Compound, Space group, System, Theory, Isomer shift against CaSnO3 or SnO2 (Sn) [mm/s], Quadrupole splitting (Sn) [mm/s], Field gradient Vzz (Sn) [×10²¹ V/m²], Field gradient's asymmetry (Sn)
La6Ni4RuAl3Sn, P-6m2, 119Sn Mössbauer spectrum, r2SCAN, 1.92, -0.89, 10.7, 0.00
SnGa₂MgN₄, "I-42m, tetragonal", Sn-119 Moessbauer spectrometry, r2SCAN, 0.97, 0.41, -4.92, 0.00
NH4CdCl3-type SnRbI₃, -, Sn-119 Moessbauer spectrometry, r²SCAN+rVV10, 4.01, 0.41, -4.79, 0.35
Sn₃La₁₀P₃, "P-62m, hexagonal", Sn-119 Moessbauer spectrometry, r2SCAN, 1.90, -0.50, 5.96, 0.16
SnNi₂Sc₂, "P4/mbm, tetragonal", Sn-119 Moessbauer spectrometry, r2SCAN, 1.64, -1.13, 13.6, 0.00
SnMg₅Cl₁₂, "C2/m, monoclinic", Sn-119 Moessbauer spectrometry, r²SCAN+rVV10, 4.43, -0.28, 3.36, 0.01
SnZrY, "P4/nmm, tetragonal", Sn-119 Moessbauer spectrometry, r2SCAN, 1.69, 0.04, -0.53, 0.00
Ti3Ta3Sn2, R32, 119Sn Mössbauer spectrum, r2SCAN, 1.39, -0.03, 0.35, 0.00
Sn₂BaSb₂, "R-3m, rhombohedral", Sn-119 Moessbauer spectrometry, r²SCAN+rVV10, 2.82, 0.31, -3.74, 0.00
SnCu₂Pd₅, "I4/mmm, tetragonal", Sn-119 Moessbauer spectrometry, r2SCAN, 1.56, 0.10, -1.16, 0.00
SnAcKSe₃, "P2₁/m, monoclinic", Sn-119 Moessbauer spectrometry, r²SCAN+rVV10, 2.87, 0.95, -11.4, 0.06
Ba2Zn2SnAs4, C2/m, 119Sn Mössbauer spectrum, r²SCAN+rVV10, 3.16, -0.57, 6.88, 0.16
SnHg₃Te₂F₆, "P-3m1, trigonal", Sn-119 Moessbauer spectrometry, r²SCAN+rVV10, -0.25, -0.23, 2.81, 0.00
SnPbGeBr₆, "P4₂nm, tetragonal", Sn-119 Moessbauer spectrometry, r²SCAN+rVV10, 4.18, 0.16, -1.84, 0.34
SnRhCa, "P4/nmm, tetragonal", Sn-119 Moessbauer spectrometry, r2SCAN, 1.76, 0.30, -3.58, 0.00
Sn₂Ni₉V, "P4/mmm, tetragonal", Sn-119 Moessbauer spectrometry, r2SCAN, 1.36, -0.10, 1.19, 0.00
SnIn₂YSe₄, "P2/m, monoclinic", Sn-119 Moessbauer spectrometry, r²SCAN+rVV10, 3.61, -0.16, 1.93, 0.41
Sn₂Ni₉W, "P4/mmm, tetragonal", Sn-119 Moessbauer spectrometry, r2SCAN, 1.34, -0.13, 1.56, 0.00
Np2SnCl8, C2/m, 119Sn Mössbauer spectrum, r²SCAN+rVV10, 4.37, -0.70, 8.43, 0.09
SnPtY, "Pnma, orthorhombic", Sn-119 Moessbauer spectrometry, r2SCAN, 1.59, -0.84, 10.1, 0.01
SnScAuSeS₂, "Cmcm, orthorhombic", Sn-119 Moessbauer spectrometry, r2SCAN, 3.31, -1.49, 17.5, 0.41
Sn₄Ir₄La₃, "I-43m, cubic", Sn-119 Moessbauer spectrometry, r2SCAN, 1.66, 1.81, -21.8, 0.00
SnScCuSe₃, "P2₁/m, monoclinic", Sn-119 Moessbauer spectrometry, r2SCAN, 3.95, 0.29, -3.14, 0.88
SnGa₂BaSe₆, "C2/c, monoclinic", Sn-119 Moessbauer spectrometry, r²SCAN+rVV10, 1.68, -1.18, 14.2, 0.10